Computed values

compound, space group, method, d_NN(Zn–Ge) [Å], d_NN(Ac–Ge) [Å], d_NN(Ac–I) [Å]
ZnAcGeI, "R-3m, No. 166", r²SCAN+rVV10, 2.60, 3.10, 3.40